DFT results

DFT (r2SCAN) run on Zr₂₇VTe₂₆ (P6̄m2) finished: magnetization M = 0.1 Bohr magnetons per atom
r²SCAN+rVV10 run on In₇GaBi₂ (C2/c) finished: occupied Ga 4p band center relative to the Fermi level = -3.69 eV, 6s-projected electron count per Bi site in the occupied bands = 1.7, occupied Bi 6s band center relative to the Fermi level = -10.67 eV, 6p-projected electron count per Bi site in the occupied bands = 3.1, occupied Bi 6p band center relative to the Fermi level = -2.74 eV
rev-vdW-DF2 run on AgHg₂InSe₄ (I4̄2m), -3% biaxial (001) strain at constant perpendicular cell length (remark: without LO-TO splitting) finished: top zone-centre optical mode = 212 cm^-1
DFT (r2SCAN) run on La₄O₄SeS₂ (Amm2) finished: EFG tensor eigenvalue Vzz for Se = 5.44 ×10²¹ V/m², ηQ(Se) = 0.86, EFG tensor eigenvalue Vzz for S = 24.5 ×10²¹ V/m², ηQ(S) = 0.03, magnitude of the S quadrupole coupling constant = 41.2 MHz, position of the highest-frequency peak in the sulfur NQR spectrum = 20.6 MHz
hybrid DFT (HSE06) run on Na₂BaCeCl₈ (P2/m) finished: calculated energy gap = 1.6 eV
hybrid DFT (HSE06) run on AcVO3 (Imma) finished: calculated energy gap = 2.6 eV
PET-OMat-S (machine-learned potential) run on NiAu₇ (Fm3̄m) finished: ΔEf = 0.0 eV atom⁻¹
DFT (r2SCAN) run on TaWMo₆ (P4/mmm), neutral Mo vacancy (site 1 of 3), supercell size: 32 atoms finished: mean radial displacement of the defect's first coordination shell (positive outward) = -0.017 Å, max. displacement of host atoms = 0.024 Å
r²SCAN+rVV10 run on Au₂InSbSe₄ (P1) finished: vibrational free energy F_vib at T = 50 K = 19 meV/atom, vibrational free energy F_vib at T = 100 K = 10 meV/atom, vibrational free energy F_vib at T = 200 K = -22 meV/atom, vibrational free energy F_vib at T = 298 K = -65 meV/atom, vibrational free energy F_vib at T = 600 K = -240 meV/atom, vibrational free energy F_vib at T = 1000 K = -534 meV/atom
DFT (r2SCAN) run on MnRuIr3 (C2/m), 99Ru Mössbauer spectrum finished: chemical isomer shift of Ru relative to ruthenium metal = -0.12 mm/s, nuclear quadrupole coupling constant of ruthenium = -0.11 mm/s, EFG tensor eigenvalue Vzz for Ru = -1.38 ×10²¹ V/m², ηQ(Ru) = 0.30
hybrid DFT (HSE06) run on Nb4O5 (P42/nmc), Fe substituting for Nb, 1 in 16 (remark: doubtful: the cells may be in different spin or electronic states, so their differences needn't come from the stated change) finished: substitution energy = 1.9 eV
HSE06 with spin–orbit coupling run on Cs₂TiCl₆ (Fm3̄m), CB electrons finished: Seebeck coefficient at 900 K and a carrier concentration of 1e+18 cm⁻³ = -829 uV/K, Seebeck coefficient at 900 K and a carrier concentration of 1e+19 cm⁻³ = -630 uV/K, Seebeck coefficient at 900 K and a carrier concentration of 1e+20 cm⁻³ = -432 uV/K, Seebeck coefficient at 900 K and a carrier concentration of 1e+21 cm⁻³ = -233 uV/K
r²SCAN with spin–orbit coupling run on AgCdGaTe₃ (Cm) (remark: The undoped crystal's own electrons and holes change the coefficient by 10 μV/K or more up to 10¹⁹ per cm³ at 600 K and up to 10¹⁹ at 900 K, and the second set's often at heavier doping and lower temperature too. Those values, of which some even have their sign reversed, hang on the gap, and on giving electrons and holes the same relaxation time. r2SCAN usually makes a gap too narrow. HSE06 gives these bands a gap of 0.61 eV) finished: relaxation-time-normalized electrical conductivity of the undoped crystal along its most conductive axis at 300 K = 0.016 ×10¹⁸ per Ω m s, relaxation-time-normalized electrical conductivity of the undoped crystal along its most conductive axis at 600 K = 0.44 ×10¹⁸ per Ω m s, relaxation-time-normalized electrical conductivity of the undoped crystal along its most conductive axis at 900 K = 1.9 ×10¹⁸ per Ω m s, second-largest principal value of intrinsic σ/τ at 300 K = 0.0080 ×10¹⁸ per Ω m s, second-largest principal value of intrinsic σ/τ at 600 K = 0.21 ×10¹⁸ per Ω m s, second-largest principal value of intrinsic σ/τ at 900 K = 0.74 ×10¹⁸ per Ω m s
DFT (r2SCAN) run on Cs₄Tl₂O(112̄0) surface (R3̄m) finished: work function = 2.1 eV
B3LYP, of the electrons alone, at long wavelengths run on Zn₂GeS₄ (I4̄2m) finished: linear birefringence = 0.049, refractive index n = 2.259
r²SCAN with HSE06 band edges run on SrS₂ (I4/mcm), Cl at the S position (remark: further charges may be stable) finished: emission bandwidth at 300 K for electron capture by a center of charge 0 = 0.43 eV